First-principles data

1. R-3c InBO3(10-14) on I-42d SiO2(100): r2SCAN+rVV10 with HSE06 band edges barrier height for holes going from InBO3 to SiO2 0.54 eV, barrier height for electrons going from SiO2 to InBO3 -2.52 eV